Computed values

| Compound | Symmetry | System | Method | Remark | Result |
|---|---|---|---|---|---|
| Tl₂Au₄SbBi | #69 | - | rMS-RPBEl | doubtful | density of electronic states g(E) within roughly 0.2 eV on either side of the Fermi level 0.416 states/eV per atom |
| PtGeS | #29 | hole-type charge carriers | HSE06 + spin-orbit coupling | - | highest power factor normalised by the relaxation time at 300 K 23 ×10¹⁰ W/(m K² s); highest power factor normalised by the relaxation time at 600 K 58 ×10¹⁰ W/(m K² s); highest power factor normalised by the relaxation time at 900 K 84 ×10¹⁰ W/(m K² s) |
| MoCoSi | #216 | - | DFT-PBEsol | without LO-TO splitting | maximum zone-center phonon frequency (no LO-TO splitting) 332 cm^-1 |
| Na₂MnTe₂ | #72 | 300 K | r2SCAN+rVV10 | - | force from third-order IFCs as % of that from second-order IFCs at classical thermal displacements 25; percent of heat-carrying phonon scattering due to four-phonon processes 17; 100 × κ_C/(κ_P + κ_C) 7 |